{"formula": "C12H24N2S2", "sg": "P-1", "xc": "optB86b-vdW", "remark": "doubtful: it includes the strain energy of another functional's geometry", "E_f [eV/atom]": -0.1}
{"formula": "NbFe2Ru", "sg": "F-43m", "xc": "r2SCAN", "interband ε2 at 3 eV": 22, "interband ε2 at 5 eV": 11}
{"formula": "CaPd3B", "sg": "P4mm", "case": "shear strain of +4.5% between the [001] and [110] directions", "xc": "HSE06", "lowest Γ-point phonon frequency excluding acoustic modes (imaginary reported as negative) [cm-1]": 105.8}
{"formula": "Sc6GaBi", "sg": "P4/mmm", "xc": "r²SCAN+rVV10", "site magnetic moment (max.) [μB]": 0.69, "saturation magnetisation μ_0M_s [T]": 0.35, "modulus of the electron spin polarization P(EF) [%]": 56, "E(lowest non-FM order) − E(FM) [meV per magnetic atom]": 15}
{"formula": "La4SbP3", "sg": "Pmmm", "xc": "r²SCAN+rVV10", "interband ε2 at 0.5 eV": 10, "interband ε2 at 0.75 eV": 12, "interband ε2 at 1 eV": 9.7, "interband ε2 at 1.25 eV": 8.9, "interband ε2 at 1.5 eV": 8.9, "interband ε2 at 2 eV": 8.0}
{"formula": "Ba3YGa2O8", "sg": "C2/m", "xc": "r2SCAN", "EFG tensor eigenvalue Vzz for Y [×10²¹ V/m²]": -6.13, "EFG asymmetry parameter η at the Y site": 0.42, "EFG tensor eigenvalue Vzz for Ga [×10²¹ V/m²]": -1.77, "EFG asymmetry parameter η at the Ga site": 0.13, "absolute value of the nuclear quadrupole coupling constant of gallium [MHz]": 7.31, "Ga NQR frequency ν_NQR (highest line) [MHz]": 3.67}
{"formula": "Ba4MnSb3O12", "sg": "Im-3m", "xc": "r²SCAN+U", "shear elastic modulus [GPa]": 81.6, "Young's modulus of elasticity [GPa]": 204, "Poisson coefficient": 0.25, "ρ [g cm⁻³]": 6.73, "bulk modulus B [GPa]": 138, "universal anisotropy index A^U": 0.03}
{"formula": "HgZn3SeTe3", "sg": "R3m", "xc": "PBEsol+D3(BJ)", "lowest Γ-point phonon frequency excluding acoustic modes (imaginary reported as negative) [cm-1]": 21.22}
{"formula": "YHBr2", "sg": "P63/mmc", "xc": "PET-MAD-S 1.6+D3(BJ) (machine-learned potential)", "lowest Γ-point phonon frequency excluding acoustic modes (imaginary reported as negative) [cm-1]": 19.49}
{"formula": "TiPd2In2", "sg": "Pmmn", "xc": "r2SCAN", "perceptual lightness L*": 79, "CIELAB a*": 0.00, "b* value": 2, "C* value in CIELAB color space": 2}
{"formula": "largely disordered Tl/Al2O3, interfacial oxygen 2 nm⁻²", "xc": "r²SCAN with HSE06 band edges", "remark": "a learned potential made the glass; doubtful", "EF − Ev at the interface [eV]": 3.909}
{"formula": "GaGe2SbTe6", "sg": "P312", "xc": "strained cells' stresses (r²SCAN+rVV10)", "longitudinal modulus M passed to AMSET [GPa]": 45}